First-principles data

CoNiSb2S2 (space group P21); r2SCAN; mean Ni Bader volume: 12.0 Å^3; mean Co Bader volume: 11.6 Å^3; mean Sb Bader volume: 20.6 Å^3; mean S Bader volume: 19.0 Å^3
RhMgSi (space group Pnma); r2SCAN; mean Mg Bader volume: 5.7 Å^3; mean Rh Bader volume: 23.3 Å^3; mean Si Bader volume: 16.9 Å^3
ZnCo2Zr2 (space group P4/mbm); r2SCAN; mean Zr Bader volume: 14.4 Å^3; mean Co Bader volume: 16.9 Å^3; mean Zn Bader volume: 18.3 Å^3
GaZn11Ca (space group C2/m); r2SCAN; mean Ca Bader volume: 13.8 Å^3; mean Zn Bader volume: 15.6 Å^3; mean Ga Bader volume: 17.1 Å^3
Ag3Mg9Sr (space group C2/m); r2SCAN; mean Sr Bader volume: 21.9 Å^3; mean Mg Bader volume: 13.6 Å^3; mean Ag Bader volume: 48.4 Å^3
Ga2FeTi (space group P4/mmm); r2SCAN; mean Ti Bader volume: 10.5 Å^3; mean Fe Bader volume: 14.0 Å^3; mean Ga Bader volume: 16.4 Å^3
Sn2Li3 (space group P21/m); r2SCAN; mean Li Bader volume: 4.1 Å^3; mean Sn Bader volume: 43.5 Å^3
Cr4MgS8 (space group F-43m); r2SCAN; mean Mg Bader volume: 6.1 Å^3; mean Cr Bader volume: 9.5 Å^3; mean S Bader volume: 25.0 Å^3
BiInCa (space group Cmcm); r2SCAN+rVV10; mean Ca Bader volume: 16.0 Å^3; mean In Bader volume: 30.5 Å^3; mean Bi Bader volume: 49.9 Å^3
K2BaBe2F8 (space group R-3m); r2SCAN; mean K Bader volume: 17.6 Å^3; mean Ba Bader volume: 23.3 Å^3; mean Be Bader volume: 1.3 Å^3; mean F Bader volume: 14.8 Å^3
InPd2Zr2 (space group P4/mbm); r2SCAN; mean Zr Bader volume: 14.5 Å^3; mean Pd Bader volume: 22.1 Å^3; mean In Bader volume: 23.4 Å^3
Ca5Au2Cd (space group I4/mcm); r2SCAN; mean Ca Bader volume: 17.5 Å^3; mean Au Bader volume: 42.0 Å^3; mean Cd Bader volume: 63.1 Å^3